Simulation summary

Formula; Symmetry; Functional; Plasma frequency [eV]; Root mean square electron velocity on the Fermi surface [×10⁶ m/s]; D(EF) including both spins [per eV per atom]; Electron–phonon coupling constant λ; Transport electron-phonon coupling constant; Phonon energy at which the cumulative transport electron-phonon coupling reaches half its total [meV]
Ti2ZnN; P63/mmc; r2SCAN; 3.7; 0.38; 0.46; 0.46; 0.52; 12